formula & symmetry & functional & result \\
\hline
CaRaAs2 & P-6m2 & r2SCAN+rVV10 & unit cell volume (4 atoms) 130.6 Å³ \\
AlMn2Ge & I4mm & PET-OMat-S (machine-learned potential) & unit cell volume 109.8 Å³; number of formula units Z 2 \\
chalcostibite CuSbS2 & Pnma & HSEsol & unit cell volume (Z = 4) 322.4 Å³ \\
GeSiO4 & P21212 & rigid-ion Morse (force field) & unit cell volume 106.3 Å³; number of formula units Z 2 \\